DFT results

1. Ba3UZr2O9 [P-3m1]: r2SCAN+U ab-plane hole mass 3.0 m_0
2. AuInI4 [I-4]: r2SCAN+rVV10 ab-plane hole mass 1.3 m_0, effective hole mass along the crystallographic c axis 1.4 m_0
3. C16H12O [P-1]: r2SCAN+rVV10 effective hole mass along a direction 9° from the a axis 3.4 m_0, m_h at 7° to the (001) plane normal 4.0 m_0, effective mass of holes at 7° to the ac-plane normal 7.0 m_0
4. HfAs2O7 [P2_1/c]: r2SCAN m_h at 3° to the (001) plane normal 21 m_0
5. CaGa2(SeO3)4 [P-1]: r2SCAN m_h* at 13° from [1−10] 5.3 m_0, m_h* at 19° from [101] 10 m_0, m_h* at 25° from [11−1] 26 m_0
6. RbAg2TaS4 [Ama2]: r2SCAN+rVV10 effective hole mass along the crystallographic c axis 0.76 m_0, m_h* along b 5.0 m_0, hole effective mass along a 9.9 m_0
7. CsCuMgF6 [Imma]: r2SCAN hole effective mass along a 5.0 m_0
8. hulsite (Fe3O2(BO3)): r2SCAN+U hole effective mass along a 2.9 m_0